1. PtSe (P42/mmc): HSE06 + spin-orbit coupling σ/τ (undoped, 600 K) 0.00026 ×10¹⁸ per Ω m s, σ/τ (undoped, 900 K) 0.016 ×10¹⁸ per Ω m s
2. Sr2La3CoFe4O15 (No. 160): r2SCAN+U average QTAIM charge of Sr 1.62 e, average QTAIM charge of La 2.18 e, average QTAIM charge of Co 1.51 e, average QTAIM charge of Fe 1.93 e, average QTAIM charge of O -1.27 e
3. Bi4Sb2Se3 (0001) (No. 164): r2SCAN+rVV10 E_surf 0.16 J m-2
4. LiCe2Br6 (No. 12): r2SCAN+rVV10 electric field gradient (EFG) V_zz at lithium nuclei 0.25 ×10²¹ V/m², quadrupole asymmetry parameter for lithium 0.57, magnitude of C_Q(Li) 0.242 MHz, highest Li NQR frequency 0.128 MHz